WCoIr (Imm2) was studied in WC (remark: another spin order may be lower), where its total magnetic moment equals 0.91 μB per formula unit. Within r2SCAN, RhCo (R-3m) (remark: another spin order may be lower) is found to have a total magnetic moment of 2.70 μB per formula unit. Within r2SCAN+U+rVV10, pyrochroite manganese(II) hydroxide is found to have a total magnetic moment of 0.00 μB per formula unit. Within r2SCAN, TlPdY (No. 189) is found to have a total magnetic moment of 0.00 μB per formula unit.